DFT-LDA predicts that In3AlN2PAs (space group P1, #1) has a cell volume of 147.8 Å³ and a number of formula units Z of 1. DFT-LDA predicts that CaI2 (space group P-3m1) has a cell volume (3 atoms) of 110.8 Å³. DFT (r2SCAN) predicts that orthorhombic chromium monoboride has a cell volume (8 atoms) of 65.81 Å³ and a volume per atom of 8.227 Å³. PET-OMat-S (machine-learned potential) gives antiperovskite La3InN (space group Pm-3m) a cell volume of 135.9 Å³, a number of atoms in the cell of 5 and a volume per atom of 27.18 Å³. DFT (r2SCAN) predicts that rocksalt barium telluride has a cell volume of 352.2 Å³, a number of atoms in the cell of 8 and a volume per atom of 44.02 Å³. BEEF-vdW gives NaNi2As2 (space group I4/mmm) a cell volume of 171.1 Å³ and a number of formula units Z of 2. r²SCAN+rVV10 predicts that NiPt2Ti2ZrGe3 (space group Cm, #8) has a cell volume of 309.6 Å³ and a number of formula units Z of 2. DFT (r2SCAN) predicts that ZnRh2Zr (space group Fm-3m, #225) has a cell volume (16 atoms) of 245.3 Å³ and a volume per atom of 15.33 Å³. DFT (r2SCAN) gives Ti2Ta5 (space group I4/mmm) a cell volume (14 atoms) of 250.0 Å³. r²SCAN+U+rVV10 predicts that VNa6Br6Cl2 (space group Fm-3m, #225) has a cell volume of 1524 Å³, a number of formula units Z of 4 and a volume per atom of 25.40 Å³. GFN1-xTB (tight binding) gives GaAl3P2As2 (space group Amm2) a cell volume of 348.8 Å³, a number of atoms in the cell of 16 and a volume per atom of 21.80 Å³. r²SCANh gives Ga15AuAs15I (space group Cm, #8) a cell volume (Z = 2) of 1491 Å³.